Calculated properties

We ran DFT (LDA) on NaIn₂GaF₆ [Fm-3m] and found that its cell volume (40 atoms) is 552.8 Å³ and its volume per atom is 13.82 Å³.
When SrCa₈Mg₄ [I4/mmm] is calculated with DFT-r2SCAN, the unit cell volume (Z = 2) is 973.2 Å³.
We ran DFT-r2SCAN on Ag₂CdSiTe₄ [I-4] and found that its unit cell volume is 505.3 Å³ and its number of atoms in the cell is 16.
When Mn₂Ge [P6₃/mmc] is calculated with DFT-r2SCAN, the cell volume is 86.52 Å³ and the number of atoms in the cell is 6.
We ran DFT-PBEsol on SrGeV₂O₈ [C2/m] and found that its cell volume V (Z = 2) is 329.6 Å³.
We ran DFT-PBEsol on HZn2PS5 [P-1] and found that its volume of the unit cell (18 atoms) is 352.7 Å³ and its volume per atom is 19.60 Å³.
When hcp magnesium metal [P6₃/mmc] is calculated with DFT-r2SCAN, the volume of the conventional unit cell is 44.86 Å³ and the number of atoms in the cell is 2.
We ran WC on Cs5AgAs2 [R-3m] and found that its volume of the unit cell (hexagonal axes) is 920.8 Å³ and its number of atoms in the cell is 24.